Computed values

Task: estimate the r²SCAN+rVV10 result for PaCeBa2S6 in P21/c.
Answer: sizes of spin moments (with spin-orbit coupling, Ce) 0.98 μB and net spin moment (with spin-orbit coupling) 0.99 μB per formula unit

Task: estimate the r²SCAN+rVV10 result for LiNaKBr3 in P21/m.
Answer: nearest neighbours (Li–Br) 2.44 Å, nearest neighbours (Na–Br) 2.89 Å and nearest neighbours (K–Br) 3.21 Å

Task: estimate the DFT-r2SCAN result for In6Ni4Sr in I-42m.
Answer: computed band gap 0.0 eV

Task: estimate the r²SCAN+rVV10 with HSE06 band edges result for magnesium replacing yttrium in spinel ZnY2Se4 (remark: further charges may be stable).
Answer: unpaired electrons (charge 0) 1 and unpaired electrons (charge -1) 0.00

Q: What does r²SCAN+rVV10 give for C7H13NO2S2 in P21?
A: The energy above hull is 150 meV/atom, the cohesive energy is 4.30 eV/atom and the density is 1.57 g/cm³.

Q: What does DFT-r2SCAN give for RuSr3NaO6 in R-3c (T = 600 K)?
A: The lattice thermal conductivity is 2.6 W/(m K), the isotopically pure lattice thermal conductivity is 2.6 W/(m K), the lattice thermal conductivity in 100 nm grains is 2.2 W/(m K), the lattice thermal diffusivity is 0.91 mm²/s, the isochoric heat capacity is 2.81 MJ/(m³ K) and the heat capacity weighted anharmonic linewidth percent of frequency is 4.0.

Task: estimate the r²SCAN+rVV10 with HSE06 band edges result for the tin disulfide/tungsten diselenide vdW heterojunction (remark: this method failed a lab check: barrier for holes).
Answer: hole barrier from the lower sheet into the upper 2.087 eV

Task: estimate the rev-vdW-DF2 result for a (11-20)-oriented surface of TiLi2N2 in P-3m1 (4.6 Å thick).
Answer: surface ionization energy 4.0 eV

Task: estimate the DFT-HSE06 result for GaCo2Cr in I4/mmm.
Answer: density of states within about 0.4 eV of the Fermi level 0.365 states/eV per atom, spin polarisation near the Fermi level 32.19 % and largest spin moment on one atom 3.387 μB

Task: estimate the PBEsol+DMFT result for CaLaNi4As4 in P4/mmm.
Answer: largest lasting moment of a d shell in the paramagnet 0.056 μB, largest instantaneous moment of a d shell 0.967 μB and mass enhancement of the quasiparticles 1.230

Q: What does r²SCAN+rVV10 give for amorphous 62.7ZrO2-29.2HfO2-8.1La2O3 (mol%) (remark: a learned potential made the glass)?
A: The mean Born charge (Hf) is 4.99 e, the mean Born charge (La) is 4.33 e, the mean Born charge (O) is -2.58 e and the mean Born charge (Zr) is 5.11 e.

Q: What does DFT-r2SCAN give for Pt2IrNi in R3m?
A: The magnetic moment is 0.0 μB/atom.

Task: estimate the DFT-r2SCAN result for BiRhPu in Pnma.
Answer: band centre from the Fermi level (filled shells, Bi 6s) -11.40 eV, electrons per atom (filled shells, Bi 6p) 3.1 and band centre from the Fermi level (filled shells, Bi 6p) -3.23 eV

Q: What does GW (G₀W₀@r²SCAN) give for tungstic oxide in Pbcm?
A: The computed least direct gap is 2.84 eV, the quasiparticle weight at valence top is 0.73, the quasiparticle weight at conduction bottom is 0.79, the computed band gap with spin-orbit coupling is 2.73 eV and the computed least direct gap with spin-orbit coupling is 2.75 eV.
In the lab, WO3 (P21/c) shows a smallest direct gap of 3.5 eV (direct optical gap, photoelectrochemical) and a band gap of 2.75 eV.

Q: What does r²SCAN+rVV10 give for a (001)-oriented surface of Sn4Li3Se8 in C2/m?
A: The surface energy is 0.4 J/m2.

Q: What does MN15-L give for Ag2GeSiSe4 in Fmm2?
A: The electron effective mass is 0.34 m_e.